Formula, Space group, System, Functional, Energy gap from paramagnetic DMFT [eV]
VTi2MgN4, P2/c, "double counting: following, kelvin: 600", "PBEsol+DMFT at 600 K, paramagnetic", 0.0